Computed values

Formula	Space group	Method	Result
orthorhombic BaYSnP$_3$	#63	r2SCAN+rVV10	volume of the unit cell (Z = 4) 641.8 Å³
orthorhombic Ti$_6$Nb$_3$FeCo$_2$	#65	PBEsol	conventional cell volume 354.6 Å³; number of formula units Z 2; volume per atom 14.78 Å³
zinc-blende tantalum monocarbide	-	LAK	cell volume V 114.1 Å³; number of formula units Z 4
hexagonal ScHf$_3$Ta$_2$	#189	rev-vdW-DF2	unit cell volume 125.4 Å³; number of formula units Z 1
MgNb2	P63/mmc	PBEsol	volume of the conventional unit cell (Z = 2) 106.9 Å³
tetragonal SbGa$_2$AlN$_4$	#111	PET-MAD-S 1.6 (machine-learned potential)	volume of the unit cell (8 atoms) 101.0 Å³
orthorhombic MnGaSn$_2$S$_5$	#36	r2SCAN+rVV10	volume of the unit cell 783.7 Å³; number of atoms in the cell 36; volume per atom 21.77 Å³
rhombohedral Ge$_2$Si$_5$	#160	PBEsol	volume of the unit cell (hexagonal axes) 871.3 Å³; number of formula units Z 6
monoclinic Ti$_{12}$O$_{23}$(O$_2$)	#8	r2SCAN	volume of the unit cell 1721 Å³; number of atoms in the cell 148; volume per atom 11.63 Å³
tetragonal In$_2$NP	#115	PBEsol	conventional cell volume 80.08 Å³; number of formula units Z 1; volume per atom 20.02 Å³
rhombohedral Pb$_2$SSe	#166	PBEsol	unit cell volume (hexagonal axes) 324.3 Å³; number of formula units Z 3
LiAlHf2O6	Pmm2	PBEsol	volume of the unit cell (10 atoms) 125.2 Å³